First-principles data

formula; symmetry; method; remark; M_tot per f.u. [μ_B]
monoclinic Ru3CoGe2Si2; Pm; SCAN; another spin order may be lower; 1.08
BiHfTaS6; R3; r²SCAN; -; 0.00
orthorhombic cesium lead iodide dibromide; Imma; HSE06+D3; -; 0.00
rhombohedral OsCa3LiO6; R-3c; r²SCAN; -; 0.00
CaCu2O3; Pmmn; r2SCAN+U+rVV10; -; 0.00
cubic WTi3N4; Pm-3m; r²SCAN; -; 0.00
6H-Ru2NiBa3O9; -; r²SCAN; -; 0.00
trigonal CuPbI3; P3m1; r2SCAN+rVV10; -; 0.00
cubic GaPdTi6N2; Fm-3m; r²SCAN; -; 1.67
Th3Si2; P4/mbm; vdW-DF-cx; -; 0.00
rock-salt MgSe; Fm-3m; r2SCAN+rVV10; -; 0.00
tetragonal Co2Mn5Cr; I4/mmm; r²SCAN; -; 9.22
Hf2Mn4Al3; P-3m1; GGA-PBEsol; another spin order may be lower; 3.00
tetragonal Sn2Nb4TaTi; P-4m2; r²SCAN; -; 0.00
tetragonal Sn2Zr; I4/mcm; r²SCAN; -; 0.00
orthorhombic VSnO4; Cmmm; HSE; -; 1.00